formula; space group; system; method; remark; result
BaTaNbS6; P3; -; r²SCAN and r²SCAN+rVV10; -; "optical dielectric constant 8.37; ionic dielectric constant 10.4; index of refraction (n) 2.89; Δn 0.645; reflectivity below the band gap 0.236; αel 37.2 Å³ per formula unit"
η-W4Co2C; -; -; r²SCAN; -; "ωp 2.82 eV; vF,rms 3.03 ×10⁵ m/s; product of resistivity and mean free path 20.6 ×10⁻¹⁶ Ω m²; spin polarization of the current 59 %"
RbNpS2; R-3m, No. 166; -; r²SCAN+rVV10; -; "formation energy relative to the convex hull 0.0 meV per atom; atomization energy per atom 4.90 eV per atom; ρ 5.60 g/cm³; heat of formation with spin-orbit effects included -1.875 eV per atom"
CaMg2H6; P4/mmm, No. 123; on the lattice of SrMg2H6; HSE06; -; calculated minimum direct band gap 3.504 eV
FeClF6; P2_1, No. 4; -; r²SCAN+U+rVV10; -; "shortest Cl–F bond length 1.64 angstrom; shortest Fe–F bond length 1.92 angstrom"
LiNO2·H2O; P2_1/c, No. 14; -; r²SCAN+rVV10; -; "stiffness matrix element C44 11.2 GPa; stiffness matrix element C55 3.9 GPa; stiffness matrix element C66 5.4 GPa; stiffness matrix element C15 -2.2 GPa; stiffness matrix element C25 -3.4 GPa; stiffness matrix element C35 -8.4 GPa"
YTaO4; I4_1/amd, No. 141; -; PBEsol; -; "elastic stiffness constant C13 86.15 GPa; elastic stiffness constant C33 267.3 GPa; elastic stiffness constant C44 29.85 GPa; Poisson's ratio (Hill) 0.359; longitudinal sound velocity vl (polycrystalline) 5.521 km s⁻¹; transverse wave speed cT in a polycrystalline solid 2.586 km s⁻¹"
C14H12AgN3O5; P-1, No. 2; -; r²SCAN+rVV10 shifted to the HSE06 gap; -; "refractive index in the long-wavelength limit 1.86; optical dielectric constant 3.46; index of refraction n for 589 nm light 1.94; birefringence Δn at long wavelengths 0.451; 589 nm birefringence 0.543; νd 14"
LaSc2NO2; P-3m1; -; MACE-MPA-0 (machine-learned potential); without LO-TO splitting; highest phonon wavenumber at q = 0 (without LO–TO splitting) 481 cm-1
Ti3Ta2C4; C2/m, No. 12; -; r²SCAN; -; mean atomic volume 12 A^3/atom
Ge/Zn0.0625Mg0.9375S0.8125Se0.1875 heterostructure grown on GaAs(110); -; -; HSE06 + SOC; this method failed a lab check: barrier for electrons; conduction band discontinuity ΔEc (positive if higher in Zn0.0625Mg0.9375S0.8125Se0.1875) 0.417 eV
TaBe12; I4/mmm, No. 139; -; r²SCAN; -; "interband ε2 at 0.5 eV 40; interband ε2 at 0.75 eV 23; interband ε2 at 1 eV 18; interband ε2 at 1.25 eV 22; interband ε2 at 1.5 eV 24; interband ε2 at 2 eV 20"